First-principles data

Task: estimate the HSE06 result for tetragonal AlPt2CdBa [I-4m2].
Answer: conventional cell volume (Z = 2) 225.5 Å³ and volume per atom 22.55 Å³

Task: estimate the PBEsol result for tetragonal GaZnPt4Si [P4/mmm].
Answer: conventional cell volume 103.0 Å³ and number of formula units Z 1

Task: estimate the r²SCAN+U result for monoclinic VCoKO4 [Cc].
Answer: conventional cell volume 456.7 Å³ and number of atoms in the cell 28

Q: What does PBEsol give for cubic HfCa6O8 [Fm-3m]?
A: The conventional cell volume (Z = 4) is 853.5 Å³.

Q: What does MACE-MPA-0 (machine-learned potential) give for H2ZnSiO4 [Pm]?
A: The conventional cell volume is 62.44 Å³ and the number of formula units Z is 1.

Task: estimate the CHGNet 0.3.0+D3(BJ) (machine-learned potential) result for KMgNiO6I [P312].
Answer: conventional cell volume (Z = 1) 150.0 Å³

Q: What does SOGGA11 give for orthorhombic WO3 [Pnma] (remark: doubtful)?
A: The conventional cell volume is 224.5 Å³ and the number of atoms in the cell is 16.

Task: estimate the CHGNet 0.3.0 (machine-learned potential) result for hexagonal Ga2CaP2 [P6_3/mmc].
Answer: conventional cell volume 212.0 Å³ and number of formula units Z 2

Q: What does optB88-vdW give for trigonal AgLaRb2I6 [P-3m1]?
A: The conventional cell volume (10 atoms) is 431.8 Å³.

Q: What does r2SCAN give for cubic PtMnTaTi [F-43m]?
A: The conventional cell volume (16 atoms) is 240.6 Å³.

Task: estimate the rev-vdW-DF2 result for hexagonal WTaSe2Te2 [P-6m2].
Answer: conventional cell volume (6 atoms) 141.9 Å³

Q: What does PBE give for orthorhombic ordered Cd0.8Zn0.2Se [Imm2]?
A: The conventional cell volume is 567.9 Å³, the number of atoms in the cell is 20 and the volume per atom is 28.39 Å³.

Task: estimate the MACE-MPA-0 (machine-learned potential) result for trigonal Zn5BeS5Te [P3m1].
Answer: conventional cell volume 247.3 Å³, number of formula units Z 1 and volume per atom 20.61 Å³

Task: estimate the PET-MAD-S 1.6 (machine-learned potential) result for orthorhombic K2TeI2Br2 [Fmmm].
Answer: conventional cell volume (Z = 4) 1104 Å³ and volume per atom 39.42 Å³

Q: What does HSE06 give for orthorhombic AlIrMo [Imma]?
A: The conventional cell volume (Z = 4) is 173.6 Å³.

Task: estimate the r²SCAN+rVV10 result for triclinic C21H48N3NaZn [P1].
Answer: conventional cell volume (74 atoms) 612.0 Å³ and volume per atom 8.270 Å³

Q: What does PET-OMat-S (machine-learned potential) give for hexagonal Fe2Si [P-62m]?
A: The conventional cell volume (Z = 3) is 104.3 Å³.

Q: What does r2SCAN give for orthorhombic Ta5B6 [Cmmm]?
A: The conventional cell volume (Z = 2) is 234.1 Å³.

Task: estimate the HSE06 result for cubic ScRbCs2F6 [Fm-3m].
Answer: conventional cell volume (40 atoms) 844.2 Å³ and volume per atom 21.10 Å³

Task: estimate the HSE06 result for tetragonal BeHgSe2 [I-42d].
Answer: conventional cell volume 356.3 Å³, number of atoms in the cell 16 and volume per atom 22.27 Å³

Q: What does MS2 give for Ruddlesden–Popper Ti2Sr3O7?
A: The conventional cell volume is 309.1 Å³ and the number of formula units Z is 2.

Task: estimate the PET-OMat-S (machine-learned potential) result for hexagonal AlInCu2Co2 [P-6m2].
Answer: conventional cell volume 80.81 Å³, number of formula units Z 1 and volume per atom 13.47 Å³

Q: What does r²SCAN+rVV10 give for cubic BiRb3?
A: The conventional cell volume (16 atoms) is 706.2 Å³.

Task: estimate the PBEsol result for Ta3B4 [Immm].
Answer: conventional cell volume 142.8 Å³ and number of formula units Z 2

Task: estimate the r2SCAN result for orthorhombic NbTiN4 [Cmcm].
Answer: conventional cell volume (24 atoms) 272.4 Å³

Q: What does r2SCAN give for triclinic CsGeTaS5 [P-1]?
A: The conventional cell volume (16 atoms) is 441.3 Å³.

Q: What does r²SCAN+D4 give for hexagonal HgTe [P6_3/mmc]?
A: The conventional cell volume is 113.1 Å³ and the number of atoms in the cell is 4.

Q: What does BEEF-vdW give for trigonal ordered AlTe0.5Se0.5 [P-3m1]?
A: The conventional cell volume (8 atoms) is 243.4 Å³ and the volume per atom is 30.43 Å³.

Q: What does optB88-vdW give for monoclinic ordered VTa0.5Nb0.5O4 [C2/m]?
A: The conventional cell volume (24 atoms) is 267.0 Å³.

Q: What does PET-OMat-S (machine-learned potential) give for orthorhombic V3TiO8 [Cmmm]?
A: The conventional cell volume (Z = 2) is 249.5 Å³.

Q: What does PBEsol give for monoclinic BiSbSe3 [C2]?
A: The conventional cell volume is 539.4 Å³ and the number of formula units Z is 4.

Q: What does PBEsol give for monoclinic HfO2 [P2_1/c]?
A: The conventional cell volume is 135.4 Å³ and the number of formula units Z is 4.